Computed values

At the rSCAN level, NiRu3Al3 in Cm (with the lattice vectors of NiCu3Al3) shows a calculated band gap of 0.0 eV. At the r2SCAN meta-GGA level, HfVSi in P4/nmm shows a calculated band gap of 0.0 eV. According to HSE06@PBE, a 2D form of ordered HfS0.75Se1.25 in Cm (thickness 1 layer) has a calculated band gap of 1.5 eV. At the HSE06 hybrid DFT level, K2Hg3Se4 in Pbcn shows a calculated band gap of 2.1 eV. According to HSE06 hybrid DFT, RbLaTiO4 in P4/nmm has a calculated band gap of 4.1 eV. At the DD-r2SCANH with spin-orbit coupling level, CsSb2F7 in C2 shows a calculated band gap of 7.7 eV. According to HSE06 hybrid DFT, Pb2PoSe in P4/mmm has a calculated band gap of 0.4 eV. According to HSE06 hybrid DFT, LiSiON in Iba2 has a calculated band gap of 6.3 eV.